{"compound": "MnPt₄Zn₃", "space_group": "I4/mmm", "method": "r2SCAN", "formation energy relative to the convex hull [meV atom⁻¹]": 3, "energy of cohesion [eV/atom]": 4.46, "Fermi-level density of states [per eV per atom]": 0.21, "γ_band [mJ/(mol K²)]": 3.92, "D_calc [g/cm³]": 14.94, "formation energy E_f calculated with spin–orbit coupling (SOC) [eV/atom]": -0.633}
{"compound": "WPt₄Cu₃", "space_group": "I4/mmm", "method": "r2SCAN", "formation energy relative to the convex hull [meV atom⁻¹]": 40, "energy of cohesion [eV/atom]": 5.50, "Fermi-level density of states [per eV per atom]": 0.39, "γ_band [mJ/(mol K²)]": 7.36, "D_calc [g/cm³]": 17.11, "formation energy E_f calculated with spin–orbit coupling (SOC) [eV/atom]": -0.189}
{"compound": "ordered Ag₂Te₀.₅Se₀.₅", "space_group": "C2/c", "method": "r2SCAN", "formation energy relative to the convex hull [meV atom⁻¹]": 49, "energy of cohesion [eV/atom]": 2.78, "Fermi-level density of states [per eV per atom]": 0.03, "γ_band [mJ/(mol K²)]": 0.21, "D_calc [g/cm³]": 7.94, "formation energy E_f calculated with spin–orbit coupling (SOC) [eV/atom]": -0.064}
{"compound": "Sc₂RuIr", "space_group": "Fm3̄m", "method": "PBEsol", "lowest q = 0 optical phonon frequency ν_opt (minus sign if imaginary) [cm^-1]": 157.4, "orientation-averaged linear thermal expansion coefficient αL(300 K) [10⁻⁶/K]": 8.019, "thermodynamic Grüneisen parameter γth at room temperature": 1.708, "constant-pressure heat capacity (Cp) at room temperature [J/(mol K)]": 95.08, "standard entropy at 298.15 K [J/(mol K)]": 122.72}